First-principles data

- Sr4Au2AsP in P2/m: HISS (remark: doubtful) reciprocal of the direction-averaged inverse hole effective mass 0.750 m_e